DFT results

## LaScAg2Cd2P4 in P3m1, (1+1) SL
HSE06 results
enthalpy of formation: -0.7 eV/atom

## C15 ScAl2 in Fd-3m
PBE results
enthalpy of formation: -0.5 eV/atom
experiment: formation enthalpy = -0.4892 eV/atom (reaction calorimetry)

## Mg5NpN5 in C2/m
r2SCAN results
enthalpy of formation: -1.1 eV/atom

## Co3Ru in P63/mmc
r2SCAN results
enthalpy of formation: 0.2 eV/atom

## GeAs2S5 in P2/c
r2SCAN+rVV10 results
enthalpy of formation: -0.2 eV/atom

## La7BiO12 in R-3
r2SCAN+rVV10 results
enthalpy of formation: -3.4 eV/atom

## CdAl4P4Te in R3m
BEEF-vdW results
enthalpy of formation: -0.5 eV/atom

## MgGa2O4 in Imma
r2SCAN results
enthalpy of formation: -2.4 eV/atom